Calculated properties

formula	symmetry	method	result
Cr3RuRh2	P4/mmm	r2SCAN	ρ 9.48 g/cm3
Hf2CuGe2 (100) surface	P4/mbm	r2SCAN	electron work function 4.17 eV